Simulation summary

At the HSEsol level, LaNiGeN [P4/nmm] shows a mean density of states in a window of roughly ±0.4 eV centred on EF of 0.345 states/eV per atom. At the DFT-r2SCAN level, Rh3AgZn4 [P4/mmm] shows a reflectance at 450 nm of 51 %, a reflectance at 550 nm of 56 %, a reflectance at 633 nm of 58 % and a reflectance at 650 nm of 59 %. At the r2SCAN+U level, Lu2NiMnO6 [P21/c] (at 600 K) shows a size of cubic forces relative to harmonic forces in per cent for classical thermal motion of 20, a percent 4-phonon contribution to τ⁻¹ of heat-carrying phonons of 15 and a percentage contribution of tunneling to thermal conductivity of 17. According to r2SCAN+U, CsGaUI6 [P-31c] has an average atomic basin volume of cesium from Bader analysis of 42.6 Å3, an average atomic basin volume of gallium from Bader analysis of 24.4 Å3, an average atomic basin volume of uranium from Bader analysis of 22.1 Å3 and an average atomic basin volume of iodine from Bader analysis of 55.2 Å3.